the study of a defect in HSE06 (with r²SCAN+rVV10's lattice and size correction) predicts that a tellurium monovacancy in InBiTe (Pnma) has a defect's acceptor level by HSE06, above the valence-band top of 0.70 eV and a defect's deepest level by HSE06, from the nearer band edge of 0.31 eV.